When rhombohedral Y-Ni-Zn-Sn compound YNi₄ZnSn₂ (R3̄m) is calculated with r²SCAN, the avg. Bader vol. (Y) is 15.8 Å3, the avg. Bader vol. (Ni) is 15.1 Å3, the avg. Bader vol. (Zn) is 11.5 Å3 and the avg. Bader vol. (Sn) is 19.6 Å3.
When trigonal rubidium indium gallium chloride (RbInGa₂Cl₈) (P3̄) is calculated with r²SCAN+rVV10, the avg. Bader vol. (Rb) is 29.8 Å3, the avg. Bader vol. (In) is 32.7 Å3, the avg. Bader vol. (Ga) is 10.9 Å3 and the avg. Bader vol. (Cl) is 32.8 Å3.
When Ni₃Si(111) [Pm3̄m] on NiSi₂(111) [Fm3̄m] is calculated with r²SCAN+rVV10, the work of separation W_sep is 3.29 J/m^2, the smallest cross-interface atomic separation is 2.15 angstrom and the work function difference (Ni₃Si minus NiSi₂) is 0.382 eV.
We ran r²SCAN+rVV10 with HSE06 band edges on substitutional vanadium on the bismuth site in monoclinic AgBi₂Se₃Cl (P2₁/m) (reduced coordinates (0.53, 0.25, 0.34), position 2e) and found that its no. of unpaired electrons for defect charge +2 is 0.00, its no. of unpaired electrons for defect charge +1 is 1, its no. of unpaired electrons for defect charge 0 is 2 and its no. of unpaired electrons for defect charge -1 is 3.
We ran RPA@r²SCAN on cubic Li-Y-Au-Ga compound LiYAuGa (F4̄3m) and found that its ΔEf is -0.6 eV per atom.
When monoclinic AgTiTeO₆ (C2/c) is calculated with r²SCAN, the Ag-projected mean phonon frequency is 133 1/cm, the Ti-projected mean phonon frequency is 297 1/cm, the Te-projected mean phonon frequency is 238 1/cm and the O-projected mean phonon frequency is 455 1/cm.
When cubic cobalt iron rhodium sulfide (CoFeRh₄S₈) (F4̄3m) is calculated with r²SCAN, the energy above the convex hull is 0.0 meV per atom, the E_coh per atom is 4.52 eV per atom and the crystallographic density Dx is 5.43 g/cm^3.
We ran r²SCAN+U on La3YFe4O12 (Pm) (at 600 K) and found that its lattice heat conductivity is 2.5 W m-1 K-1, its isotopically pure lattice thermal conductivity is 2.5 W m-1 K-1, its lattice thermal conductivity at a grain size of 100 nm is 2.1 W m-1 K-1, its lattice component of thermal diffusivity is 0.77 mm²/s, its volumetric heat capacity at constant volume is 3.26 MJ/(m³ K) and its anharmonic phonon linewidth as a percentage of phonon frequency (weighted by heat capacity) is 6.6.
When the LaOBr(001) [P4/nmm]/GaN(110) [F4̄3m] heterointerface is calculated with r²SCAN+rVV10 with HSE06 band edges, the valence band step from GaN to LaOBr is -1.47 eV and the conduction band step from GaN to LaOBr is 0.546 eV.
We ran r²SCAN+rVV10 on CsAg2AuS2 (C2/m) and found that its calculated direct band gap with SOC is 2.24 eV.
When the (101) surface of anti-Ruddlesden-Popper Ca4Sb2O (I4/mmm) (ending in CaO over Ca, from the bulk band edges) is calculated with HSE06, the surface electron affinity is 1.1 eV.
When rhombohedral sodium neptunium titanium sulfide (Na₄Np₃TiS₈) (R3̄m) is calculated with r²SCAN, the Np 6d projected DOS at the Fermi level (states/eV per Np atom) is 0.018, the Np 5f projected DOS at the Fermi level (states/eV per Np atom) is 0.13, the Ti 3d projected DOS at the Fermi level (states/eV per Ti atom) is 0.29 and the S 3p projected DOS at the Fermi level (states/eV per S atom) is 0.014.